Calculated properties

crystal & symmetry & theory & result \\
\hline
C49 HfSi2 & Cmcm & OFR2 & unit cell volume 193.1 Å³; number of formula units Z 4; volume per atom 16.09 Å³ \\
wurtzite aluminum nitride & - & MACE-MPA-0 (machine-learned potential) & unit cell volume 42.71 Å³; number of formula units Z 2 \\